PdAg2Ba (space group Cmcm), under biaxial strain of +1.6% in the (100) plane | r²SCAN | first-shell Pd bond distance (max.): 3.336 angstrom | relative change in the (100) interplanar spacing: -1.166 %